First-principles data

We ran r²SCAN with spin–orbit coupling on C7H3AgN2O6 (P21/c) and found that its spin splitting of the valence band is 0.00 meV, its valence-band spin-splitting strength αv is 0.00 eV Å, its spin-orbit-induced spin splitting in the conduction band is 0.00 meV and its spin-splitting parameter α of the conduction band is 0.00 eV Å.
We ran r²SCAN with spin–orbit coupling on YCsSeS (P63mc) and found that its spin splitting of the valence band is 0.00 meV and its spin-orbit-induced spin splitting in the conduction band is 0.00 meV.
We ran r²SCAN with spin–orbit coupling on Al2Sc6Ba7O19 (P63/mmc) and found that its spin splitting of the valence band is 0.00 meV, its valence-band spin-splitting strength αv is 0.00 eV Å, its spin-orbit-induced spin splitting in the conduction band is 0.00 meV and its spin-splitting parameter α of the conduction band is 0.00 eV Å.
We ran r²SCAN with spin–orbit coupling on SrHg4F10 (I4/m) and found that its spin splitting of the valence band is 0.00 meV, its valence-band spin-splitting strength αv is 0.00 eV Å, its spin-orbit-induced spin splitting in the conduction band is 0.00 meV and its spin-splitting parameter α of the conduction band is 0.00 eV Å.
When C18H4Cl4N4S4 (P-1) is calculated with r²SCAN with spin–orbit coupling, the spin splitting of the valence band is 0.00 meV, the valence-band spin-splitting strength αv is 0.00 eV Å, the spin-orbit-induced spin splitting in the conduction band is 0.00 meV and the spin-splitting parameter α of the conduction band is 0.00 eV Å.
We ran r²SCAN with spin–orbit coupling on Y3PS6 (Cmc21) and found that its spin splitting of the valence band is 0.00 meV and its spin-orbit-induced spin splitting in the conduction band is 0.00 meV.
When Zr2ON2 (P1) is calculated with r²SCAN with spin–orbit coupling, the spin splitting of the valence band is 0.00 meV and the spin-orbit-induced spin splitting in the conduction band is 0.00 meV.
We ran r²SCAN with spin–orbit coupling on SnRbCl2F (P21/m) and found that its spin splitting of the valence band is 0.00 meV, its valence-band spin-splitting strength αv is 0.00 eV Å, its spin-orbit-induced spin splitting in the conduction band is 0.00 meV and its spin-splitting parameter α of the conduction band is 0.00 eV Å.
We ran r²SCAN with spin–orbit coupling on β-gallium(II) sulfide (P63/mmc) and found that its spin splitting of the valence band is 0.00 meV, its valence-band spin-splitting strength αv is 0.00 eV Å, its spin-orbit-induced spin splitting in the conduction band is 0.00 meV and its spin-splitting parameter α of the conduction band is 0.00 eV Å.
We ran r²SCAN with spin–orbit coupling on TlYC2O6 (C2/c) and found that its spin splitting of the valence band is 0.00 meV, its valence-band spin-splitting strength αv is 0.00 eV Å, its spin-orbit-induced spin splitting in the conduction band is 0.00 meV and its spin-splitting parameter α of the conduction band is 0.00 eV Å.
When PaSbSe4 (C2/m) is calculated with r²SCAN with spin–orbit coupling, the spin splitting of the valence band is 0.00 meV, the valence-band spin-splitting strength αv is 0.00 eV Å, the spin-orbit-induced spin splitting in the conduction band is 0.00 meV and the spin-splitting parameter α of the conduction band is 0.00 eV Å.
When Cu2AgKCl4 (I222) is calculated with r²SCAN with spin–orbit coupling, the spin splitting of the valence band is 0.00 meV and the spin-orbit-induced spin splitting in the conduction band is 0.00 meV.
When ScY2Rb3S6 (C2/m) is calculated with r²SCAN with spin–orbit coupling, the spin splitting of the valence band is 0.00 meV, the valence-band spin-splitting strength αv is 0.00 eV Å, the spin-orbit-induced spin splitting in the conduction band is 0.00 meV and the spin-splitting parameter α of the conduction band is 0.00 eV Å.
When TiMg6O8 (Fm-3m) is calculated with r²SCAN with spin–orbit coupling, the spin splitting of the valence band is 0.00 meV, the valence-band spin-splitting strength αv is 0.00 eV Å, the spin-orbit-induced spin splitting in the conduction band is 0.00 meV and the spin-splitting parameter α of the conduction band is 0.00 eV Å.
We ran r²SCAN with spin–orbit coupling on Sr2ZnBi2 (Pbcm) and found that its spin splitting of the valence band is 0.00 meV, its valence-band spin-splitting strength αv is 0.00 eV Å, its spin-orbit-induced spin splitting in the conduction band is 0.00 meV and its spin-splitting parameter α of the conduction band is 0.00 eV Å.
When CaTlI3 (Cmcm) is calculated with r²SCAN with spin–orbit coupling, the spin splitting of the valence band is 0.00 meV, the valence-band spin-splitting strength αv is 0.00 eV Å, the spin-orbit-induced spin splitting in the conduction band is 0.00 meV and the spin-splitting parameter α of the conduction band is 0.00 eV Å.